Compound & Symmetry & Case & Method & Remark & Electron effective mass m* [mₑ] & experimental value \\
\hline
Sr3Ga3Ge2SbO14 & P321 & - & DFT-PBEsol & - & 0.37 & - \\
Ac2AuIrO8 & P-1 & - & DFT (r2SCAN) & - & 2.10 & - \\
HfSnS2Se2 & P-3m1 & - & DFT (LDA) & - & 0.44 & - \\
K3MnO4 & P213 & - & r²SCAN+U & - & 9.00 & - \\
mullite-type Al5O6(BO3) & - & - & DFT (r2SCAN) & - & 0.50 & - \\
LaAg3(CN)6·3H2O & P63/mcm & - & r²SCAN+rVV10 & - & 0.56 & - \\
Cs3Mg2Br7 & I4/mmm & - & r²SCAN+rVV10 & - & 0.44 & - \\
NaCd2AlSe3S & Cm & - & DFT (r2SCAN) & - & 0.18 & - \\
CuAu-type CuGaS2 & - & - & rVV10 & doubtful: the gap is so narrow that the bands may be inverted & 0.07 & CuGaS2 (I-42d): electron mass = 0.13 m_e (phase-shift-difference) \\
CaMg2WN4 & Pmn21 & - & DFT (r2SCAN) & - & 1.30 & - \\
Cu6Si2O7 & P2/c & - & optB88-vdW & - & 1.00 & - \\
BaRhO6I & P312 & - & DFT (r2SCAN) & doubtful: two programs disagree under PBEsol & 1.25 & - \\
AgZr2F11 & Ibam & - & DFT (r2SCAN) & - & 4.30 & - \\
BaMg2Si2O7 & C2/c & [100] axis strained uniaxially by +1% & DFT-PBEsol & - & 0.42 & - \\
C10H4N2S2 & P-1 & +0.5% biaxial strain parallel to (010) & DFT (LDA) & - & 2.33 & - \\
TiSi3C4 & R3m & - & DFT-PBEsol & - & 0.91 & - \\